| formula | space group | case | method | cohesive energy per atom [eV atom⁻¹] | expt. |
|---|---|---|---|---|---|
| cubic Laves phase HfZn$_{2}$ | - | - | DFT (r2SCAN) | 3.39 | - |
| Pt$_{2}$B | P6$_{3}$/mmc | - | DFT (r2SCAN) | 6.04 | - |
| cubic vanadium monoxide | - | - | DFT (r2SCAN) | 5.98 | cohesive energy 6.1555 eV per atom (cubic, 0 K) |
| SrMn$_{2}$As$_{2}$ | P$\bar{3}$m1 | - | r2SCAN+rVV10 | 3.92 | - |
| gallium nitride | - | single point on the r2SCAN geometry | RPA | 4.38 | cohesive energy 4.48 eV per atom (wurtzite) |
| nickel | - | - | DFT (r2SCAN) | 4.65 | cohesive energy 431 kJ/mol, or 4.47 eV per atom |